| compound | functional | remark | result | lab value |
|---|---|---|---|---|
| β-In0.5Al0.5GaO3/β-Ga1.75Al0.25O3 heterojunction, pseudomorphic on β-In0.25Ga1.75O3(010) | a dielectric-dependent hybrid + spin-orbit coupling | this method failed a lab check: barrier for holes | valence-band edge of the first layer above that of the second layer 0.118 eV | - |
| Ga0.6875In0.3125As/Al0.375In0.625P heterojunction, pseudomorphic on In0.25Al0.75As(001) | HSE06 + spin-orbit coupling | - | valence-band edge of the first layer above that of the second layer 0.643 eV; calculated energy gap of the first layer 0.801 eV | - |
| Al0.3125Ga0.6875As0.9375Sb0.0625/Hg0.4375Zn0.5Mg0.0625S0.875Te0.125 heterojunction, pseudomorphic on GaAs(110) | HSE06 + spin-orbit coupling | - | valence-band edge of the first layer above that of the second layer 0.676 eV; calculated energy gap of the first layer 1.569 eV; calculated energy gap of the second layer 1.377 eV | - |
| β-Al1.25In0.5Ga0.25O3/β-Al1.5In0.25Ga0.25O3 heterojunction, pseudomorphic on β-Ga2O3(−201) | a dielectric-dependent hybrid + spin-orbit coupling | this method failed a lab check: barrier for holes | valence-band edge of the first layer above that of the second layer 0.286 eV | - |
| gallium nitride/Al0.875In0.125N heterojunction, pseudomorphic on GaN(0001) | HSE06 + spin-orbit coupling | this method failed a lab check: barrier for holes | valence-band edge of the first layer above that of the second layer 0.464 eV | - |
| Ga0.875In0.125N/Al0.75In0.25N heterojunction, pseudomorphic on GaN(10−10) | HSE06 + spin-orbit coupling | this method failed a lab check: barrier for holes | valence-band edge of the first layer above that of the second layer 0.417 eV | - |
| potassium tantalate/bismuth scandate heterojunction, pseudomorphic on KNbO3(001) | a dielectric-dependent hybrid + spin-orbit coupling | - | valence-band edge of the first layer above that of the second layer -0.778 eV; calculated energy gap of the first layer 3.755 eV; calculated energy gap of the second layer 3.518 eV | - |
| barium titanate/strontium titanate heterojunction, pseudomorphic on SrTiO3(001) | a dielectric-dependent hybrid + spin-orbit coupling | - | valence-band edge of the first layer above that of the second layer 0.0691 eV; calculated energy gap of the first layer 3.20 eV; calculated energy gap of the second layer 3.45 eV | the interface of SrTiO3 with BaTiO3: valence band offset = 0 eV (in size) |